Calculated properties

hexagonal iridium trisilicide (P6$_{3}$mc) was studied in SCAN, where its unit cell volume equals 121.0 Å³ and its number of formula units Z equals 2.
Within DFT (r2SCAN), Mn3CrRu4 (Im-3m) is found to have a unit cell volume of 214.8 Å³ and a number of atoms in the cell of 16.
Within PET-OMat-S (machine-learned potential), cubic SnMn$_{2}$W (Fm$\bar{3}$m) is found to have a unit cell volume (Z = 4) of 226.6 Å³.
Within MACE-MPA-0 (machine-learned potential), monoclinic In$_{7}$Cu$_{2}$Ag$_{2}$Au (P2) is found to have a unit cell volume (Z = 1) of 254.2 Å³.
Li4ZrTiO6 (C2) was studied in DFT (r2SCAN), where its unit cell volume equals 223.1 Å³, its number of atoms in the cell equals 24 and its volume per atom equals 9.297 Å³.
tetragonal Ta$_{2}$BaNaO$_{6}$ (P4/mmm) was studied in DFT (r2SCAN), where its unit cell volume (Z = 1) equals 130.3 Å³.
hexagonal Al$_{3}$Pt$_{2}$La (P6/mmm) was studied in DFT (r2SCAN), where its unit cell volume (6 atoms) equals 111.5 Å³.
Within r2SCAN+rVV10, hexagonal boron arsenide (P6$_{3}$/mmc) is found to have a unit cell volume (Z = 2) of 73.46 Å³.